{"compound": "matsubaraite (Sr4Ti5Si4O22)", "space_group": "C2/m", "method": "r2SCAN shifted to the HSE06 gap", "n(589 nm) at 46° from the a axis": 1.94, "refractive index (589 nm, 22° from c)": 1.98, "n (E ∥ b, λ = 589 nm)": 2.06}
{"compound": "B3 Bi1 Ni1 O7", "space_group": "Aem2", "method": "r2SCAN+U", "single-crystal elastic constant C44 [GPa]": 106, "single-crystal elastic constant C55 [GPa]": 77.2, "single-crystal elastic constant C66 [GPa]": 98.7}